Computed values

Crystal  Space group  System  Method  Remark  Result
LiClF  I4/mmm  -  HSE06+BSE  -  Eb^exc of the direct-exciton ground state 2.827 eV
Sc3Ir2In4  P-6  -  DFT-r2SCAN  -  saturation magnetization 0.017 T; spin polarization ratio at the Fermi level 7 %
C10H9Cl2N3O5  P-1  -  r2SCAN+rVV10  -  calculated minimum direct energy gap 1.27 eV
Sc6Ag5Au  Cmmm  -  DFT-r2SCAN  -  mean Bader charge on scandium atoms 1.57 e; mean Bader charge on silver atoms -1.48 e; mean Bader charge on gold atoms -2.03 e
CoNi3(11-20) surface  P-6m2  6.1-Å-thick slab  DFT-r2SCAN  -  work function Φ 4.43 eV
Ca2Hg2SiGe  P-6m2  -  HSE12+SOC  -  lowest zone-center optical phonon frequency (negative if imaginary) -55.36 cm⁻¹
Ca3P2S8  P-3m1  -  DFT-r2SCAN  -  electron DOS mass mde 0.87 mₑ; effective density of states for electrons at room temperature 2e+19 cm⁻³; energy offset of the second conduction band from the first 0.46 eV; mh* 0.75 mₑ; mdh* 1.5 mₑ; effective valence band density of states (300 K) 4.7e+19 cm⁻³
ordered MgSn0.5Ge0.5N2  Pmn21  -  DFT-r2SCAN  -  average Mg vibrational frequency ωav 339 cm⁻¹; average Sn vibrational frequency ωav 188 cm⁻¹; average Ge vibrational frequency ωav 273 cm⁻¹; average N vibrational frequency ωav 553 cm⁻¹
Ta2WIr  P4/mmm  -  DFT-r2SCAN  metallic, and in good metals electrons carry most of the heat  ratio of bulk modulus to shear modulus 2.48; compressional wave velocity 4.78 km s⁻¹; S-wave velocity VS 2.45 km s⁻¹; mean sound velocity vm 2.74 km s⁻¹; Debye temperature TD 321 K; lower limit of lattice thermal conductivity 0.83 W m⁻¹ K⁻¹
Cu on CdZnTe2(110)  -  -  DFT-r2SCAN  -  interface energy per unit area 0.97 J/m²
I4/mmm NbPd3(101)/Cmcm CaPtO3(010)  -  -  r2SCAN+rVV10 with HSE06 band edges  this method failed a lab check: a barrier's change between two metals on one substrate  barrier height ΦBn 0.58 eV; barrier height ΦBp 2.53 eV
Rb2PuI2Cl4  C2/m  -  r2SCAN+rVV10  -  me* (21° from c*) 8.9 mₑ; electron effective mass along b 29 mₑ